First-principles data

compound  symmetry  method  result
tetragonal intermetallic AgCu3Bi3  I4mm, tetragonal  r²SCAN+SOC  cell volume V 299.3 Å³; number of atoms in the cell 14
cubic intermetallic TaCo2  Fd-3m, cubic  PBEsol  cell volume V (24 atoms) 292.6 Å³